First-principles data

Calculations on Nd$_4$Na$_5$Si$_4$O$_{16}$F (space group No. 82) with r2SCAN yield a rms displacement along one axis at 298 K (Na) of 0.142 Å, a rms displacement along one axis at 298 K (Nd) of 0.071 Å, a rms displacement along one axis at 298 K (Si) of 0.071 Å, a rms displacement along one axis at 298 K (O) of 0.100 Å and a rms displacement along one axis at 298 K (F) of 0.118 Å.
With r2SCAN+rVV10, we obtain for K$_3$BS$_3$ (space group No. 14) a rms displacement along one axis at 298 K (K) of 0.165 Å, a rms displacement along one axis at 298 K (B) of 0.128 Å and a rms displacement along one axis at 298 K (S) of 0.147 Å.
With r2SCAN, we obtain for HoHO (space group F-43m) a rms displacement along one axis at 298 K (Ho) of 0.060 Å, a rms displacement along one axis at 298 K (O) of 0.072 Å and a rms displacement along one axis at 298 K (H) of 0.129 Å.
Calculations on CrB-type strontium monogermanide (space group No. 63) with r2SCAN yield a rms displacement along one axis at 298 K (Sr) of 0.098 Å and a rms displacement along one axis at 298 K (Ge) of 0.098 Å.
With r2SCAN, we obtain for MgHf2O5 (space group Cmcm) a rms displacement along one axis at 298 K (Mg) of 0.077 Å, a rms displacement along one axis at 298 K (Hf) of 0.058 Å and a rms displacement along one axis at 298 K (O) of 0.081 Å.
Calculations on VSbO$_4$ (vanadium antimonate) (space group No. 14) with r2SCAN yield a rms displacement along one axis at 298 K (V) of 0.056 Å, a rms displacement along one axis at 298 K (Sb) of 0.049 Å and a rms displacement along one axis at 298 K (O) of 0.070 Å.
With r2SCAN, we obtain for MAX-phase GaTi$_2$N a rms displacement along one axis at 298 K (Ti) of 0.056 Å, a rms displacement along one axis at 298 K (Ga) of 0.083 Å and a rms displacement along one axis at 298 K (N) of 0.060 Å.
Calculations on Ba$_2$NF (space group No. 166) with r2SCAN yield a rms displacement along one axis at 298 K (Ba) of 0.109 Å, a rms displacement along one axis at 298 K (N) of 0.137 Å and a rms displacement along one axis at 298 K (F) of 0.159 Å.
Calculations on BaZn$_2$P$_2$O$_8$ (space group No. 14) with r2SCAN yield a rms displacement along one axis at 298 K (Ba) of 0.103 Å, a rms displacement along one axis at 298 K (Zn) of 0.101 Å, a rms displacement along one axis at 298 K (P) of 0.088 Å and a rms displacement along one axis at 298 K (O) of 0.121 Å.
With r2SCAN, we obtain for La$_4$N$_2$S$_3$ (space group No. 58) a rms displacement along one axis at 298 K (La) of 0.083 Å, a rms displacement along one axis at 298 K (N) of 0.092 Å and a rms displacement along one axis at 298 K (S) of 0.104 Å.
Calculations on CuGd$_2$RbSe$_4$ (space group No. 63) with r2SCAN+rVV10 yield a rms displacement along one axis at 298 K (Rb) of 0.124 Å, a rms displacement along one axis at 298 K (Gd) of 0.091 Å, a rms displacement along one axis at 298 K (Cu) of 0.119 Å and a rms displacement along one axis at 298 K (Se) of 0.098 Å.
Calculations on ZnBa$_2$Si$_2$O$_7$ (space group No. 15) with r2SCAN yield a rms displacement along one axis at 298 K (Ba) of 0.088 Å, a rms displacement along one axis at 298 K (Zn) of 0.085 Å, a rms displacement along one axis at 298 K (Si) of 0.075 Å and a rms displacement along one axis at 298 K (O) of 0.097 Å.
Calculations on Bi$_2$PrO$_4$Br (space group No. 123) with r2SCAN yield a rms displacement along one axis at 298 K (Pr) of 0.078 Å, a rms displacement along one axis at 298 K (Bi) of 0.080 Å, a rms displacement along one axis at 298 K (O) of 0.088 Å and a rms displacement along one axis at 298 K (Br) of 0.131 Å.
With r2SCAN, we obtain for Pd$_3$S (space group No. 63) a rms displacement along one axis at 298 K (Pd) of 0.095 Å and a rms displacement along one axis at 298 K (S) of 0.082 Å.
With r2SCAN, we obtain for ScAlO$_3$ (scandium aluminate) (space group No. 11) a rms displacement along one axis at 298 K (Sc) of 0.062 Å, a rms displacement along one axis at 298 K (Al) of 0.061 Å and a rms displacement along one axis at 298 K (O) of 0.072 Å.
With r2SCAN, we obtain for Ca3SbBO3 (space group P63/mmc) a rms displacement along one axis at 298 K (Ca) of 0.090 Å, a rms displacement along one axis at 298 K (Sb) of 0.087 Å, a rms displacement along one axis at 298 K (B) of 0.077 Å and a rms displacement along one axis at 298 K (O) of 0.098 Å.
With r2SCAN+rVV10, we obtain for Cd2GeSiAs4 (space group I-4) a rms displacement along one axis at 298 K (Cd) of 0.127 Å, a rms displacement along one axis at 298 K (Ge) of 0.095 Å, a rms displacement along one axis at 298 K (Si) of 0.093 Å and a rms displacement along one axis at 298 K (As) of 0.100 Å.
Calculations on SnK$_2$Se$_3$ (space group No. 2) with r2SCAN+rVV10 yield a rms displacement along one axis at 298 K (K) of 0.181 Å, a rms displacement along one axis at 298 K (Sn) of 0.140 Å and a rms displacement along one axis at 298 K (Se) of 0.163 Å.
With r2SCAN+rVV10, we obtain for Bi$_2$MgCa$_2$ (space group No. 36) a rms displacement along one axis at 298 K (Ca) of 0.141 Å, a rms displacement along one axis at 298 K (Mg) of 0.124 Å and a rms displacement along one axis at 298 K (Bi) of 0.122 Å.
Calculations on LN-type zinc metastannate with r2SCAN yield a rms displacement along one axis at 298 K (Zn) of 0.082 Å, a rms displacement along one axis at 298 K (Sn) of 0.056 Å and a rms displacement along one axis at 298 K (O) of 0.076 Å.
Calculations on AuLiI$_4$ (space group No. 14) with r2SCAN+rVV10 yield a rms displacement along one axis at 298 K (Li) of 0.212 Å, a rms displacement along one axis at 298 K (Au) of 0.135 Å and a rms displacement along one axis at 298 K (I) of 0.155 Å.
With r2SCAN, we obtain for Cs3AlO3 (space group P21/c) a rms displacement along one axis at 298 K (Cs) of 0.159 Å, a rms displacement along one axis at 298 K (Al) of 0.117 Å and a rms displacement along one axis at 298 K (O) of 0.151 Å.
Calculations on SnVO$_5$P (space group No. 2) with r2SCAN+U yield a rms displacement along one axis at 298 K (Sn) of 0.101 Å, a rms displacement along one axis at 298 K (V) of 0.070 Å, a rms displacement along one axis at 298 K (P) of 0.068 Å and a rms displacement along one axis at 298 K (O) of 0.091 Å.
With r2SCAN+rVV10, we obtain for BaMnSe2 (space group P21/c) a rms displacement along one axis at 298 K (Ba) of 0.116 Å, a rms displacement along one axis at 298 K (Mn) of 0.129 Å and a rms displacement along one axis at 298 K (Se) of 0.123 Å.